## AgSiTe glass (atomic ratio Ag:Si:Te = 19:7:74)
r2SCAN with HSE06's shift results
remark: a learned potential made the glass
n at 1550 nm: 4.715

## Ti4C2AsS (P-6m2, No. 187)
r²SCAN results
main component V_zz of the EFG tensor at C: 0.28 ×10²¹ V/m²
C quadrupolar asymmetry parameter η_Q: 0.00
main component V_zz of the EFG tensor at As: -9.50 ×10²¹ V/m²
As quadrupolar asymmetry parameter η_Q: 0.00
unsigned quadrupole coupling constant (QCC) of As: 71.5 MHz
max. NQR freq. (As): 35.7 MHz

## Sr4Pt3Si (Pmm2, No. 25)
r²SCAN results
single-crystal elastic constant C11: 77.5 GPa
single-crystal elastic constant C12: 36.7 GPa
single-crystal elastic constant C13: 40.2 GPa
single-crystal elastic constant C22: 70.9 GPa
single-crystal elastic constant C23: 35.8 GPa
single-crystal elastic constant C33: 67.0 GPa

## 3R-WSe2 (R3m)
r2SCAN and r2SCAN+rVV10 results
remark: signs depend on the cell's orientation
ionic contribution to the Pockels coefficient r33: 0.06 pm/V
ionic contribution to the Pockels coefficient r22: 0.09 pm/V
ionic contribution to the Pockels coefficient r51: 0.01 pm/V
ionic contribution to the Pockels coefficient r13: 0.01 pm/V